{"formula": "cubic ordered Ba0.25Sr0.75Ag", "sg": "Im-3m", "xc": "r²SCAN", "ΔHf [eV per atom]": -0.22}